Task: estimate the G₀W₀@r2SCAN result for alacranite (As$_8$S$_9$).
Answer: offset of the lowest direct bandgap above the fundamental bandgap in one-shot GW before excitonic corrections 0.00 eV

Task: estimate the G₀W₀@r2SCAN result for Ga$_2$Si$_2$O$_7$ [C2/c].
Answer: offset of the lowest direct bandgap above the fundamental bandgap in one-shot GW before excitonic corrections 0.00 eV